Computed values

crystal  symmetry  system  theory  entropy S at T = 298.15 K [J/(mol K)]  lab value
LuAg2  I4/mmm  -  PBEsol  132.39  -
Y2ScAlN4  R-3m  -  PET-OMAD-S (machine-learned potential)  146.00  -
rhombohedral Al4C3  -  external pressure of 5 GPa  PET-OMAD-S (machine-learned potential)  87.92  Al4C3 (R-3m) at ambient pressure: standard entropy 89 J/(mol K) (298 K)
Pb2CdS3  P-3m1  -  PET-OMAD-S (machine-learned potential)  260.46  -
BaGaSnH  P3m1  -  PET-OMAD-S (machine-learned potential)  135.92  -
Ca2NCl  R-3m  -  PBEsol  101.68  -
YZn5  P6/mmm  -  PET-OMAD-S (machine-learned potential)  221.64  -
NiAs-type PtSn  P63/mmc  at 4 GPa  PET-OMAD-S (machine-learned potential)  80.38  -
NaTiS2  R-3m  -  PBEsol  112.12  -
NbRh  P4/mmm  -  PBEsol  69.22  -
wurtzite ZnSe  -  -  PBEsol  72.76  ZnSe (F-43m): standard entropy 16.8 cal/(mol K) (298 K)
AlB2-type VB2  P6/mmm  at 15 GPa  PBEsol  27.771  VB2 (P6/mmm) at ambient pressure: standard entropy 30.12 J/(mol K) (298.15 K)
AlB2-type HfB2  P6/mmm  -  PBEsol  41.58  standard entropy 10.2 cal/(mol K) (298 K)
Pb2SnS3  P-3m1  -  PET-OMAD-S (machine-learned potential)  272.82  -
InAlPSb  P3m1  -  PBEsol  132.56  -
TaNbB2  P4/mmm  -  PBEsol  68.04  -
stumpflite (PtSb)  -  -  PBEsol  88.50  -
NiAs-type SnCu  P63/mmc  -  PBEsol  78.50  -
hexagonal NiSe  -  -  PBEsol  72.74  NiSe (phase not stated): standard entropy 75.2 J/(mol K) (298 K)
AlBN2  R3m  -  PBEsol  31.692  -
delafossite AgInO2  R-3m  -  PBEsol  106.12  -
SiC  P3m1  -  PBEsol  16.676  SiC (α, P63mc): standard entropy 16.6 J/(mol K) (298 K)
Ga3P2As  P3m1  -  PBEsol  171.54  -
Al2SbP  R-3m  -  PET-OMAD-S (machine-learned potential)  130.64  -